First-principles data

[r2SCAN+U] MnLaO4 (space group I41/amd, #141): highest phonon frequency = 897 cm-1, highest longitudinal phonon frequency at gamma = 890 cm-1, mean phonon frequency = 353 cm-1, Debye temperature of the mean phonon frequency = 677 K, widest phonon gap = 275 cm-1, zero point energy = 65.7 meV/atom
[DFT-r2SCAN] Ti2Si (space group I4/mcm, #140): highest phonon frequency = 453 cm-1, mean phonon frequency = 269 cm-1, Debye temperature of the mean phonon frequency = 517 K, widest phonon gap = 0 cm-1, zero point energy = 50.1 meV/atom, isochoric specific heat at 298 K = 0.521 J/(g K)
[DFT-r2SCAN] Ca3Li4Si2N6 (space group C2/m, #12): highest phonon frequency = 971 cm-1, highest longitudinal phonon frequency at gamma = 971 cm-1, mean phonon frequency = 433 cm-1, Debye temperature of the mean phonon frequency = 830 K, widest phonon gap = 43 cm-1, zero point energy = 80.5 meV/atom
[DFT-r2SCAN] CaSr5O6 (space group C2/m, #12): highest phonon frequency = 488 cm-1, highest longitudinal phonon frequency at gamma = 488 cm-1, mean phonon frequency = 232 cm-1, Debye temperature of the mean phonon frequency = 445 K, widest phonon gap = 0 cm-1, zero point energy = 43.1 meV/atom
[DFT-r2SCAN] Mg2Ag2TeO6 (space group C2/m, #12): highest phonon frequency = 736 cm-1, highest longitudinal phonon frequency at gamma = 736 cm-1, mean phonon frequency = 359 cm-1, Debye temperature of the mean phonon frequency = 689 K, widest phonon gap = 0 cm-1, zero point energy = 66.7 meV/atom
[DFT-r2SCAN] CuLaTeS (space group P21/c, #14): highest phonon frequency = 291 cm-1, highest longitudinal phonon frequency at gamma = 291 cm-1, mean phonon frequency = 139 cm-1, Debye temperature of the mean phonon frequency = 267 K, widest phonon gap = 37 cm-1, zero point energy = 25.9 meV/atom
[DFT-r2SCAN] W2CuTmO8 (space group P2/c, #13): highest phonon frequency = 886 cm-1, highest longitudinal phonon frequency at gamma = 886 cm-1, mean phonon frequency = 361 cm-1, Debye temperature of the mean phonon frequency = 692 K, widest phonon gap = 9 cm-1, zero point energy = 67.1 meV/atom
[r2SCAN+U] VNb6Tl2Cl18 (space group R-3, #148): highest phonon frequency = 368 cm-1, mean phonon frequency = 189 cm-1, Debye temperature of the mean phonon frequency = 362 K, widest phonon gap = 24 cm-1, zero point energy = 35.1 meV/atom, isochoric specific heat at 298 K = 0.375 J/(g K)
[DFT-r2SCAN] Be2GeSiAs4 (space group I-4): highest phonon frequency = 552 cm-1, highest longitudinal phonon frequency at gamma = 552 cm-1, mean phonon frequency = 284 cm-1, Debye temperature of the mean phonon frequency = 544 K, widest phonon gap = 96 cm-1, zero point energy = 52.7 meV/atom
[r2SCAN+U] CuCo(PO4)2 (space group P21/m) (remark: may be too low, without LO-TO splitting): highest phonon frequency = 1185 cm-1
[DFT-r2SCAN] AuPdTeO6 (space group C2/c, #15): highest phonon frequency = 672 cm-1, highest longitudinal phonon frequency at gamma = 668 cm-1, mean phonon frequency = 367 cm-1, Debye temperature of the mean phonon frequency = 704 K, widest phonon gap = 126 cm-1, zero point energy = 68.2 meV/atom
[DFT-r2SCAN] K4CaNp3O12 (space group Im-3m): highest phonon frequency = 792 cm-1, mean phonon frequency = 266 cm-1, Debye temperature of the mean phonon frequency = 510 K, widest phonon gap = 0 cm-1, zero point energy = 49.4 meV/atom, isochoric specific heat at 298 K = 0.385 J/(g K)
[DFT-r2SCAN] GaIn3P4 (space group P-43m, #215): highest phonon frequency = 354 cm-1, highest longitudinal phonon frequency at gamma = 352 cm-1, mean phonon frequency = 215 cm-1, Debye temperature of the mean phonon frequency = 413 K, widest phonon gap = 108 cm-1, zero point energy = 40.0 meV/atom
[r2SCAN+rVV10] 1T-HfS2: highest phonon frequency = 341 cm-1, mean phonon frequency = 214 cm-1, Debye temperature of the mean phonon frequency = 411 K, widest phonon gap = 0 cm-1, zero point energy = 39.9 meV/atom, isochoric specific heat at 298 K = 0.278 J/(g K)
[DFT-r2SCAN] SrAlGeF (space group P4/nmm) (remark: may be too low, without LO-TO splitting): highest phonon frequency = 367 cm-1
[DFT-r2SCAN] Al20Cr2La (space group Fd-3m, #227): highest phonon frequency = 413 cm-1, mean phonon frequency = 233 cm-1, Debye temperature of the mean phonon frequency = 447 K, widest phonon gap = 17 cm-1, zero point energy = 43.4 meV/atom, isochoric specific heat at 298 K = 0.653 J/(g K)
[r2SCAN+rVV10] CdMg2Te3 (space group Cc, #9): highest phonon frequency = 281 cm-1, highest longitudinal phonon frequency at gamma = 281 cm-1, mean phonon frequency = 141 cm-1, Debye temperature of the mean phonon frequency = 270 K, widest phonon gap = 85 cm-1, zero point energy = 26.2 meV/atom
[DFT-r2SCAN] MgCuBaF7 (space group P21/c, #14): highest phonon frequency = 579 cm-1, highest longitudinal phonon frequency at gamma = 574 cm-1, mean phonon frequency = 281 cm-1, Debye temperature of the mean phonon frequency = 539 K, widest phonon gap = 13 cm-1, zero point energy = 52.3 meV/atom
[r2SCAN+rVV10] Ca3Te2S (space group P-3m1, #164): highest phonon frequency = 287 cm-1, highest longitudinal phonon frequency at gamma = 287 cm-1, mean phonon frequency = 148 cm-1, Debye temperature of the mean phonon frequency = 285 K, widest phonon gap = 0 cm-1, zero point energy = 27.6 meV/atom
[DFT-r2SCAN] Nd3Si2S8I (space group C2/c, #15): highest phonon frequency = 579 cm-1, highest longitudinal phonon frequency at gamma = 579 cm-1, mean phonon frequency = 227 cm-1, Debye temperature of the mean phonon frequency = 435 K, widest phonon gap = 104 cm-1, zero point energy = 42.2 meV/atom
[DFT-r2SCAN] RuBi2Ba3O9 (space group P-3c1, #165) (remark: has imaginary modes; may be too low, without LO-TO splitting): highest phonon frequency = 624 cm-1
[DFT-r2SCAN] Ca2CuP2O8 (space group C2/m, #12): highest phonon frequency = 1183 cm-1, highest longitudinal phonon frequency at gamma = 1172 cm-1
[r2SCAN+rVV10] InSbSe2 (space group R-3m) (remark: may be too low, without LO-TO splitting): highest phonon frequency = 174 cm-1
[r2SCAN+rVV10] ZnY2Se4 spinel: highest phonon frequency = 252 cm-1, highest longitudinal phonon frequency at gamma = 252 cm-1, mean phonon frequency = 140 cm-1, Debye temperature of the mean phonon frequency = 268 K, widest phonon gap = 0 cm-1, zero point energy = 26.0 meV/atom
[DFT-r2SCAN] RhBa4SbO8 (space group Cmmm, #65): highest phonon frequency = 740 cm-1, mean phonon frequency = 272 cm-1, Debye temperature of the mean phonon frequency = 521 K, widest phonon gap = 8 cm-1, zero point energy = 50.5 meV/atom, isochoric specific heat at 298 K = 0.327 J/(g K)
[r2SCAN+U] MoMn2Sr3O9 (space group P-3m1, #164) (remark: has imaginary modes; may be too low, without LO-TO splitting): highest phonon frequency = 829 cm-1
[DFT-r2SCAN] ScCuAgF6 (space group C2/c, #15): highest phonon frequency = 578 cm-1, highest longitudinal phonon frequency at gamma = 578 cm-1, mean phonon frequency = 245 cm-1, Debye temperature of the mean phonon frequency = 469 K, widest phonon gap = 45 cm-1, zero point energy = 45.5 meV/atom
[r2SCAN+rVV10] Zn5Te4S (space group Imm2, #44): highest phonon frequency = 313 cm-1, highest longitudinal phonon frequency at gamma = 313 cm-1, mean phonon frequency = 143 cm-1, Debye temperature of the mean phonon frequency = 275 K, widest phonon gap = 20 cm-1, zero point energy = 26.6 meV/atom
[DFT-r2SCAN] Cu3GeF8 (space group C222, #21) (remark: has imaginary modes; may be too low, without LO-TO splitting): highest phonon frequency = 622 cm-1
[r2SCAN+U] K2NiF4-type NiRb2F4: highest phonon frequency = 480 cm-1, highest longitudinal phonon frequency at gamma = 445 cm-1, mean phonon frequency = 204 cm-1, Debye temperature of the mean phonon frequency = 391 K, widest phonon gap = 0 cm-1, zero point energy = 37.9 meV/atom
[r2SCAN+rVV10] InTeS (space group P21/c, #14) (remark: has imaginary modes; may be too low, without LO-TO splitting): highest phonon frequency = 326 cm-1
[r2SCAN+rVV10] In(TeO3)F (space group P21/c): highest phonon frequency = 734 cm-1, highest longitudinal phonon frequency at gamma = 734 cm-1, mean phonon frequency = 322 cm-1, Debye temperature of the mean phonon frequency = 618 K, widest phonon gap = 43 cm-1, zero point energy = 59.9 meV/atom